TbSeBr in Pmmn | HSE06 (remark: 4f levels left out) | calculated minimum direct energy gap: 3.18 eV